Simulation summary

## TiSi3O8 (C2)
SevenNet-l3i5+D3(BJ) (machine-learned potential) results
unit cell volume (Z = 2): 396.5 Å³

## Sn (P43212)
GGA-PBE results
unit cell volume: 377.6 Å³
number of atoms in the cell: 12

## AcHgO6I (P312)
r²SCAN results
unit cell volume: 141.3 Å³
number of atoms in the cell: 9
volume per atom: 15.70 Å³

## zinc-blende CdS (F-43m)
GGA-PBEsol results
unit cell volume: 198.6 Å³
number of atoms in the cell: 8

## Li2RhGe (F-43m)
r²SCAN results
unit cell volume (Z = 4): 207.2 Å³

## Ca2In4S5O3 (Cm)
r²SCAN results
unit cell volume: 544.4 Å³
number of atoms in the cell: 28

## KAgMnCl6 (P312)
r2SCAN+rVV10 results
unit cell volume: 241.0 Å³
number of atoms in the cell: 9

## Ag2LiRhH6 (P-3m1)
r2SCAN+D3(BJ)-ATM results
unit cell volume: 117.9 Å³
number of formula units Z: 1

## 1T-SnSe2 (P-3m1)
optB88-vdW results
unit cell volume (Z = 1): 80.35 Å³

## VRhGe (F-43m)
PET-OMat-S (machine-learned potential) results
unit cell volume (Z = 4): 194.4 Å³
volume per atom: 16.20 Å³

## orthorhombic LaTaO4
r²SCAN results
unit cell volume: 328.4 Å³
number of atoms in the cell: 24
volume per atom: 13.69 Å³

## LaPd2Si2 (I4/mmm)
r²SCAN results
unit cell volume (10 atoms): 183.0 Å³

## Li2Mg (Cmcm)
MEAM (force field) results
unit cell volume: 248.2 Å³
number of atoms in the cell: 12

## CoInAl2 (Cmcm)
r2SCAN+rVV10 results
unit cell volume (Z = 4): 252.1 Å³
volume per atom: 15.76 Å³

## AcCuBi2 (I4/mmm)
r2SCAN+rVV10 results
unit cell volume: 451.7 Å³
number of formula units Z: 4

## AuNiS2 (P2/c)
GGA-PBEsol results
unit cell volume (8 atoms): 131.3 Å³